{"compound": "KNa3Pd10P20", "space_group": "P-1", "method": "DFT-r2SCAN", "unit cell volume [Å³]": 592.3, "number of formula units Z": 1}